{"compound": "tetragonal Nb1 Rh5 Si1", "space_group": "#123", "method": "r2SCAN", "energy above the hull (EAH) [meV/atom]": 33, "cohesive energy Ec [eV atom⁻¹]": 6.09, "DOS(EF) [per eV per atom]": 0.57, "unrenormalized Sommerfeld coefficient γ0 [mJ/(mol K²)]": 9.38, "density [g cm⁻³]": 10.42}
{"compound": "monoclinic Ag1 Ir1 Sr5", "space_group": "#15", "method": "r2SCAN", "energy above the hull (EAH) [meV/atom]": 78, "cohesive energy Ec [eV atom⁻¹]": 2.85, "DOS(EF) [per eV per atom]": 0.56, "unrenormalized Sommerfeld coefficient γ0 [mJ/(mol K²)]": 9.31, "density [g cm⁻³]": 3.96, "DFT+SOC formation energy [eV atom⁻¹]": -0.120}